Simulation summary

Compound & Symmetry & Case & Functional & Remark & Result \\
\hline
Ga$_{4}$AlSb$_{4}$As & I$\bar{4}$m2, #119 & - & MS0 & - & calculated smallest valence-to-conduction band gap at the same k-point 0.379 eV \\
NaCl(110)/BaSrTi$_{2}$O$_{6}$(100) [perovskite (110)] heterojunction, coincidence cell 2 & - & - & r2SCAN+rVV10 with HSE06 band edges & - & valence band step from BaSrTi$_{2}$O$_{6}$ to NaCl -1.87 eV; conduction band step from BaSrTi$_{2}$O$_{6}$ to NaCl 1.51 eV \\
film of OsAl$_{2}$(001) on MgSiAs$_{2}$(110) & - & - & r2SCAN+rVV10 & - & work of separation (WoS) 1.62 J/m²; shortest distance across the interface 2.41 Å; interface dipole -1.06 eV \\
BaLaSn$_{3}$ & Cmcm, #63 & - & r²SCAN & - & 5p-projected electron count per Ba site in the occupied bands 6.0; normalized first moment of the occupied Ba 5p projected density of states about E$_{F}$ -14.21 eV; 5d-projected electron count per La site in the occupied bands 2.1; normalized first moment of the occupied La 5d projected density of states about E$_{F}$ -1.88 eV; 4f-projected electron count per La site in the occupied bands 0.1; normalized first moment of the occupied La 4f projected density of states about E$_{F}$ -1.38 eV \\
S1 Se1 Te2 Zn4 & I-4 & - & PET-MAD-S 1.6+D3(BJ) (machine-learned potential) & - & shear sound speed (polycrystalline) 2.248 km s⁻¹; elastic-constant Debye temperature T$_{D}$ 258.6 K \\
Hg$_{4}$ZnAs$_{2}$Cl$_{4}$ & I$\bar{4}$, #82 & - & HSE06 & - & calculated VBM–CBM gap 2.79 eV \\
HgSnS & P2$_{1}$/m, #11 & (0 0 1) surface, Hg termination above S & r2SCAN+rVV10 & - & average surface stress (f$_{xx}$ + f$_{yy}$)/2 (positive in tension) 0.3 N/m \\
In$_{3}$Ga$_{3}$P$_{2}$Sb$_{3}$As & P1, #1 & - & HSE06 & - & calculated smallest valence-to-conduction band gap at the same k-point 0.463 eV \\
Cu2CdSiTe3Se & Cm & - & GGA-PBEsol & - & elastic-constant Debye temperature T$_{D}$ 226.1 K \\
C$_{16}$H$_{16}$O$_{5}$S & P$\bar{1}$, #2 & - & r2SCAN+rVV10 & - & energy above the convex hull 226 meV/atom; cohesive energy of the solid 4.93 eV/atom; density ρ 1.50 g/cm^3 \\
C$_{10}$H$_{16}$Ag$_{2}$I$_{4}$N$_{4}$ & P$\bar{1}$, #2 & - & r2SCAN+rVV10 & - & 4d-projected electron count per Ag site in the occupied bands 9.9; VBM-referenced center of mass of the occupied Ag 4d partial DOS -2.75 eV; 2p-projected electron count per C site in the occupied bands 2.8; VBM-referenced center of mass of the occupied C 2p partial DOS -6.45 eV; 2p-projected electron count per N site in the occupied bands 2.8; VBM-referenced center of mass of the occupied N 2p partial DOS -6.83 eV \\
amorphous O$_{45.45}$Si$_{36.36}$N$_{18.18}$ & - & holes trapped by the film itself, site-averaged & r²SCAN & the same calculation in HSE06 failed its lab check in oxides; a learned potential made the glass & (0/+) donor level above the valence band -0.27 eV \\